Computed values

| Crystal | Space group | Theory | Atomic volume [Å³/atom] |
|---|---|---|---|
| Nb4Ge3 | C2/m | DFT-r2SCAN | 16.6 |